Calculated properties

Compound & Space group & System & Functional & Remark & Result \\
\hline
YAuS2 & R-3m & Y vacancy & r2SCAN+rVV10 with HSE06 band edges & further charges may be stable & no. of unpaired e⁻ (charge +1) 0.00; no. of unpaired e⁻ (charge -2) 1; no. of unpaired e⁻ (charge -3) 0.00 \\
La2PdCu & P4/mmm & - & optB88-vdW & - & lowest optical phonon frequency at Γ (imaginary shown as negative) 47.90 cm⁻¹ \\
Bi6Ti3MoO18 & P1 & - & DFT (r2SCAN) & - & effective mass of electrons at an angle of 2° to the crystallographic b axis 1.0 m0; electron effective mass at 3° from the a axis 9.8 m0 \\
Ta3VAu2 & P1 & - & DFT-PBEsol & - & crystal density 16.51 g/cm^3; avg. NN distance r_NN 2.735 Å; lattice parameter a 2.773 Å; unit cell dimension b 5.511 Å; unit-cell edge length c 6.834 Å; avg. 1NN shell distance (Ta site) 2.918 Å \\
Mg4CdS5 & I-4m2 & sulfur-on-cadmium antisite, under the most favorable growth conditions for the defect & r2SCAN with HSE06 band edges & - & formation energy E_f of the defect with charge +3 for a Fermi level at the top of the valence band 1.05 eV; formation energy E_f of the defect with charge +2 for a Fermi level at the top of the valence band 0.80 eV; formation energy E_f of the defect with charge +1 for a Fermi level at the top of the valence band 1.15 eV; formation energy E_f of the defect with charge 0 for a Fermi level at the top of the valence band 2.24 eV; formation energy E_f of the defect with charge -1 for a Fermi level at the top of the valence band 4.51 eV; formation energy E_f of the defect with charge -2 for a Fermi level at the top of the valence band 6.98 eV \\
Sr3CaCl8 & Pm-3m & - & PBEsol+D3 & - & conduction-band effective mass 0.47 m0 \\
Ca3InAs2N & Immm & - & r2SCAN + spin-orbit coupling & The undoped crystal's own electrons and holes change the coefficient by 10 μV/K or more up to 10¹⁹ per cm³ at 300 K, up to 10²⁰ at 600 K and up to 10²⁰ at 900 K, and the second set's often at heavier doping and lower temperature too. Those values, of which some even have their sign reversed, hang on the gap, and on giving electrons and holes the same relaxation time. r2SCAN usually makes a gap too narrow. HSE06 gives these bands a gap of 0.02 eV & intrinsic S_cc(300 K) -80 μV K⁻¹; intrinsic S_cc(600 K) -81 μV K⁻¹; intrinsic S_cc(900 K) -71 μV K⁻¹ \\
Cs2Ce2NpS6 & C2/m & - & r2SCAN+rVV10 & - & Cs-site V_zz -11.6 ×10²¹ V/m²; asymmetry parameter of the electric field gradient at Cs 0.10; magnitude of the Cs quadrupole coupling constant 0.964 MHz; highest zero-field quadrupole resonance frequency of the Cs nuclei 0.206 MHz \\
Hf2FeCu3Al2 & P3m1 & - & DFT (r2SCAN) & - & partial DOS of Hf 5d states at E_F per eV and Hf atom 0.77; partial DOS of Fe 3d states at E_F per eV and Fe atom 0.56; partial DOS of Cu 3d states at E_F per eV and Cu atom 0.12; partial DOS of Al 3p states at E_F per eV and Al atom 0.33 \\
Ba2ZnScSe5 & Cmc21 & - & r2SCAN+rVV10 & - & unscreened plasma frequency 1.39 eV; rms band velocity at the Fermi level 2.00 ×10⁵ m/s; interconnect figure of merit ρλ 54.1 ×10⁻¹⁶ Ω m²; smallest principal plasma frequency 0.99 eV; largest principal plasma frequency 1.77 eV; ρλ product along the best axis 34.5 ×10⁻¹⁶ Ω m² \\
FeCo3Zn4 & P4/mmm & (001) plane strained biaxially by -3% & DFT-PBEsol & - & computed E_g 0.0 eV \\
Li3LaSe3 & R-3 & - & DFT (r2SCAN) & - & second-order elastic constant C11 61.7 GPa; second-order elastic constant C12 20.9 GPa; second-order elastic constant C13 24.1 GPa; second-order elastic constant C33 72.6 GPa; second-order elastic constant C44 27.1 GPa; second-order elastic constant C14 0.8 GPa \\